Computed values

Calculations on monoclinic BeTmCsSe3 (P21/m) with r2SCAN+rVV10 shifted to the HSE06 gap yield a refractive index at 589 nm at 28° to the c axis of 2.24, a principal refractive index at 589 nm (51° from a) of 2.35 and a b-axis refractive index at 589 nm of 2.38.
Calculations on monoclinic Bi2Ac (P21/c) with r2SCAN+rVV10 yield a compression modulus of 46 GPa.
Calculations on triclinic RbH2ICl8 (P-1) with r2SCAN+SOC yield a r2SCAN band gap with spin-orbit coupling of 2.38 eV.
Calculations on triclinic C17H13AgClN3O4S (P-1) with r2SCAN+rVV10 yield a per-atom electron population of the occupied Ag(4d) states of 9.8, an occupied Ag 4d band center relative to the valence band maximum of -2.24 eV, a per-atom electron population of the occupied C(2p) states of 2.6, an occupied C 2p band center relative to the valence band maximum of -5.41 eV, a per-atom electron population of the occupied O(2p) states of 4.8 and an occupied O 2p band center relative to the valence band maximum of -3.55 eV.
Calculations on cubic PbRhNb (F-43m) with GGA-PBEsol (remark: doubtful) yield a static relative permittivity of 35.4.
Calculations on orthorhombic ordered InAs0.25P0.75 (Amm2) with r²SCAN yield a na of 3.206, a nb of 3.202 and a refractive index for light polarized along the c axis of 3.199.
Calculations on monoclinic Sc2Te3 (C2/m) with r2SCAN+rVV10 (remark: may be too low, without LO-TO splitting) yield a highest lattice vibrational frequency of 267 cm⁻¹.
With r²SCAN, we obtain for PtZn3 (I4/mmm) a unit cell dimension a of 3.740 Å, a lattice parameter c of 7.970 Å, a mass density of 11.65 g cm⁻³ and an average nearest-neighbor distance of 2.645 Å.
With r²SCAN, we obtain for monoclinic In3Mo2Ti4C3 (C2/c) a per-atom electron population of the occupied Ti(3d) states of 2.8, an EF-referenced center of mass of the occupied Ti 3d partial DOS of -2.56 eV, a per-atom electron population of the occupied Mo(4d) states of 5.1, an EF-referenced center of mass of the occupied Mo 4d partial DOS of -3.22 eV, a per-atom electron population of the occupied In(5s) states of 1.1 and an EF-referenced center of mass of the occupied In 5s partial DOS of -5.93 eV.
With r²SCAN, we obtain for hexagonal Sc4ZnN3 (P63/mmc) an interband part of Im ε(ω) at a photon energy of 3 eV of 5.4 and an interband part of Im ε(ω) at a photon energy of 5 eV of 6.5.
Calculations on hole carriers in tetragonal SnZnCuAgTe4 (I-4) with r2SCAN+SOC (remark: The undoped crystal's own electrons and holes change the coefficient by 10 μV/K or more up to 10²⁰ per cm³ at 300 K, up to 10²⁰ at 600 K and up to 10²⁰ at 900 K, and the second set's often at heavier doping and lower temperature too. Those values, of which some even have their sign reversed, hang on the overlap, and on giving electrons and holes the same relaxation time. r2SCAN can close a real gap. HSE06 gives these bands a gap of 0.24 eV) yield a thermopower at 900 K for a doping level of 1e+18 cm⁻³ of -20 μV/K, a thermopower at 900 K for a doping level of 1e+19 cm⁻³ of -14 μV/K, a thermopower at 900 K for a doping level of 1e+20 cm⁻³ of 44 μV/K and a thermopower at 900 K for a doping level of 1e+21 cm⁻³ of 99 μV/K.
With r2SCAN+U+rVV10, we obtain for tetragonal VTl2Br4F2 (I4/mmm) a hole effective mass in the ab plane of 1.2 m₀ and an effective hole mass along the crystallographic c axis of 0.45 m₀.